Q: What does r2SCAN give for UO3 (space group C2/c)?
A: The ρ is 8.88 g/cm^3, the E_compound − E_competing phases is 37 meV/atom and the atomization energy per atom is 6.70 eV atom⁻¹.
As measured, UO3 (monoclinic) has a density of 8.25 g/cm³.

Q: What does r2SCAN give for CaPuO2(SeO3)2 (space group P-1)?
A: The mean atomic volume is 15.4 Å³/atom.

Q: What does r2SCAN give for RhAuSn2 (space group C2/m)?
A: The magnetic moment is 0.00 μB/atom.

Task: estimate the r2SCAN result for Mg11Rh4In9 (space group Cmmm).
Answer: calculated electronic band gap 0.00 eV

Task: estimate the r2SCAN with HSE06 band edges result for V_O in CaAl2O(BO3)2 (space group R-3c) (crystallographic site 6a located at 0, 0, 0.25) (remark: further charges may be stable).
Answer: luminescence band width at 300 K for capture of an electron by the defect with charge +1 0.84 eV

Task: estimate the r2SCAN+rVV10 result for Cs2ThCl4F2 (space group C2/m).
Answer: ΔE_hull 63 meV/atom, atomization energy per atom 4.65 eV atom⁻¹, ρ 4.21 g/cm^3 and SOC-corrected formation energy -2.992 eV atom⁻¹

Q: What does r2SCAN give for BaPd2Ge2 (space group I4/mmm)?
A: The ε_2 at 0.5 eV excluding the intraband (Drude) term is 18, the ε_2 at 0.75 eV excluding the intraband (Drude) term is 12, the ε_2 at 1 eV excluding the intraband (Drude) term is 10, the ε_2 at 1.25 eV excluding the intraband (Drude) term is 13, the ε_2 at 1.5 eV excluding the intraband (Drude) term is 21 and the ε_2 at 2 eV excluding the intraband (Drude) term is 15.

Q: What does HSE06 give for CaNiH3BP2O10 (space group C2/c)?
A: The maximum absolute site-projected moment within Ni spheres is 1.75 μ_B.

Q: What does r2SCAN give for CsK3Au2As2 (space group Pm)?
A: The mean atomic volume is 31.7 Å³/atom.

Task: estimate the r2SCAN + spin-orbit coupling result for Nb3VS6 (space group P6322).
Answer: orbital contribution to the V magnetic moment with spins oriented along the c axis -0.023 μ_B and m_orb(V) for M ∥ a -0.018 μ_B

Task: estimate the HISS result for the (010) surface of Bi3AsSe2 (space group C2/c) (13.8 Å film).
Answer: mean density of states in a window of roughly ±0.2 eV centred on E_F 0.361 states/eV per atom

Q: What does r2SCAN+rVV10 give for Ta2O5-Y2O3 glass (50 mol% Y2O3, balance Ta2O5) (remark: a learned potential made the glass)?
A: The clamped-ion relative permittivity is 4.13 and the static relative permittivity is 21.5.

Task: estimate the r2SCAN result for BaCa2PtO5 (space group Immm).
Answer: Ba 5p electron count per atom (filled states) 5.9, Ba 5p-band center vs. VBM (occupied states) -11.98 eV, Pt 5d electron count per atom (filled states) 7.6, Pt 5d-band center vs. VBM (occupied states) -4.21 eV, O 2p electron count per atom (filled states) 5.2 and O 2p-band center vs. VBM (occupied states) -2.95 eV

Task: estimate the r2SCAN, from the optical spectrum result for Sc3SiN2 (space group P6_3/mmc).
Answer: ω_p,intra 3.60 eV

Task: estimate the r2SCAN result for Al2PN (space group R-3m).
Answer: magnetic moment 0.00 μB/atom

Task: estimate the r2SCAN+rVV10 result for Ca2CoSi (space group R3m).
Answer: ρλ figure of merit along the worst transport axis 37.1 ×10⁻¹⁶ Ω m²